First-principles data

compound, space group, method, result
trigonal Ba12La7TmTi8Nb8O60, P3m1, r2SCAN, volume of the conventional unit cell 1287 Å³; number of atoms in the cell 96
rhombohedral RuCu3Al3, R3m, PET-OMat-S (machine-learned potential), "volume of the conventional unit cell (hexagonal axes, 21 atoms) 286.9 Å³"